DFT results

Sc2GaN3 (space group I4/mmm) was studied in DFT-LDA, where its unit-cell volume (Z = 2) equals 124.6 Å³.

Within r²SCAN+rVV10, orthorhombic Na4P2S7 (space group Fmm2, No. 42) is found to have a conventional cell volume (Z = 4) of 1154 Å³ and a volume per atom of 22.19 Å³.

monoclinic Mn2IrCo (space group C2/m, No. 12) was studied in GGA-PBEsol (remark: not the ground state), where its cell volume V (8 atoms) equals 90.30 Å³.

triclinic Ga2Ge4O11 (space group P-1, No. 2) was studied in r²SCAN+D3(BJ), where its unit-cell volume (Z = 1) equals 240.7 Å³ and its volume per atom equals 14.16 Å³.